Calculated properties

Q: What does r2SCAN give for orthorhombic ErCrB4 (Pbam)?
A: The bulk modulus is 211 GPa.

Q: What does r2SCAN give for orthorhombic tricobalt boride (Co3B) (Pnma)?
A: The magnetic moment is 1.06 μB/atom.
As measured, it has a saturation moment per atom of 0.84 μB (printed per 3d atom).